First-principles data

* Tm4Mo4O11 in Pbam: r2SCANh unit-cell volume (Z = 4) 916.6 Å³
* L10 MnRh: DFT-PBEsol unit-cell volume 25.38 Å³, number of formula units Z 1
* Ca2LuWO6 in C2/m: AM05 unit-cell volume 255.5 Å³, number of formula units Z 2, volume per atom 12.78 Å³
* SnSi3 in Cm: DFT-HSE06 unit-cell volume 372.8 Å³, number of formula units Z 4
* HgBeTe2 in I-42d: r2SCAN+rVV10 unit-cell volume 444.8 Å³, number of atoms in the cell 16
* In2Ga3AsBi4 in Imm2: DFT-PBEsol unit-cell volume 642.8 Å³, number of atoms in the cell 20
* rock-salt MgS: r2SCAN-L unit-cell volume 138.3 Å³, number of atoms in the cell 8
* BaCo2(PO4)2 in P-3: r2SCAN+U unit-cell volume 200.3 Å³, number of atoms in the cell 13, volume per atom 15.41 Å³
* WSeTe in P-6m2: PBE+D3(BJ) unit-cell volume 131.8 Å³, number of formula units Z 2
* Sc2InS in P63/mmc: r2SCAN+rVV10 unit-cell volume (8 atoms) 165.8 Å³
* RaCoAm2S5 in I4/mcm: DFT-r2SCAN unit-cell volume (36 atoms) 829.8 Å³
* Cs4TlF5 in C2/m: DFT-PBE unit-cell volume (20 atoms) 548.8 Å³
* OsAl2 in I4/mmm: DFT-PBEsol unit-cell volume (6 atoms) 82.69 Å³
* AgWO3 in Pm-3m: PET-MAD-S 1.6 (machine-learned potential) unit-cell volume 58.91 Å³, number of formula units Z 1
* CsBa7Sc4Nb4O24 in P-43m: DFT-r2SCAN unit-cell volume 564.0 Å³, number of atoms in the cell 40
* HfTa3C4 in Pm-3m: DFT-r2SCAN unit-cell volume 91.12 Å³, number of formula units Z 1, volume per atom 11.39 Å³
* BVCSi in R3m: PBE+D3(BJ) unit-cell volume (hexagonal axes) 108.5 Å³, number of atoms in the cell 12
* NaCo4F10 in C2/c: r2SCAN+U unit-cell volume (60 atoms) 711.0 Å³
* ilmenite-type MnSnO3: MACE-MPA-0 (machine-learned potential) unit-cell volume (hexagonal axes) 377.6 Å³, number of formula units Z 6
* SrCaSn in P4/nmm: DFT-r2SCAN unit-cell volume (6 atoms) 216.7 Å³
* Cu3In2GaSe6 in C2: DFT-r2SCAN unit-cell volume 1134 Å³, number of formula units Z 4
* CsNO2 in Amm2: DFT-PBEsol unit-cell volume 159.5 Å³, number of atoms in the cell 8
* SiGe7 in I-42m: DFT-PBEsol unit-cell volume 358.8 Å³, number of atoms in the cell 16
* CsCl-type LiHg: DFT-PBE unit-cell volume 37.07 Å³, number of formula units Z 1
* Ti3NbSi2 in Fmm2: PET-OMat-S (machine-learned potential) unit-cell volume 379.9 Å³, number of formula units Z 4, volume per atom 15.83 Å³
* BP in R-3m: DFT-PBE unit-cell volume (hexagonal axes) 141.8 Å³, number of atoms in the cell 12
* Cs4SrNi3F12 in R-3m: PBE+U unit-cell volume (hexagonal axes) 1099 Å³, number of formula units Z 3
* Pd5Zn4Al in P4/mmm: DFT-r2SCAN unit-cell volume (Z = 1) 139.8 Å³
* SiSn in P6_3mc: DFT-PBEsol unit-cell volume (4 atoms) 107.6 Å³
* Ta2CoAl3 in R-3m: DFT-r2SCAN unit-cell volume (hexagonal axes) 261.5 Å³, number of atoms in the cell 18
* Sc2Mg in I4/mmm: DFT-PBEsol unit-cell volume 139.9 Å³, number of atoms in the cell 6
* Ti3V2Mn3 in R3m: DFT-r2SCAN unit-cell volume (hexagonal axes, Z = 3) 339.1 Å³, volume per atom 14.13 Å³